[r2SCAN] cubic Cd13 Cs1 in Fm-3c, No. 226: bulk modulus K = 48 GPa
[r2SCAN+rVV10] Er15Ga2Si14 in Imm2 (remark: 4f levels left out): calculated VBM–CBM gap = 0.00 eV
[r2SCAN] tetragonal Al2 Cr3 Mn1 in P4mm, No. 99: d_NN(Cr–Cr) = 2.53 Å, first-neighbor distance r(Cr–Mn) = 2.55 Å, first-neighbor distance r(Mn–Al) = 2.63 Å, first-neighbor distance r(Cr–Al) = 2.64 Å
[r2SCAN] tetragonal Ca1 Ga2 Pd1 Pt1 in I-4m2, No. 119: ε_2^inter(3 eV) = 5.7, ε_2^inter(5 eV) = 6.0
[rev-vdW-DF2] trigonal C2 Nb2 Ta1 V1(11-20) slab in P3m1, No. 156, 7.7 Å film (remark: doubtful: it includes the strain energy of another functional's geometry): surface energy = 3.36 J/m2
[r2SCAN] tetragonal Pd1 Pt1 Ti1 Zn1 in I-4m2, No. 119: bulk modulus K = 192 GPa
[r2SCAN] orthorhombic Co6 Cr1 Ti5 in Cmmm, No. 65: electric field gradient V_zz at Cr = 0.60 ×10²¹ V/m², η of the EFG at Cr = 0.98, unsigned quadrupole coupling constant (QCC) of Cr = 2.18 MHz, highest nuclear quadrupole resonance frequency of chromium = 1.25 MHz
[HSE06] ZrGe₀.₅Si₀.₅O₄ in I4₁/a, No. 88, substitutionally disordered alloy: calculated VBM–CBM gap = 5.88 eV